Computed values

compound	symmetry	method	cell volume [Å³]	number of formula units Z
HfSi2O6	C222	PBEsol	304.3	2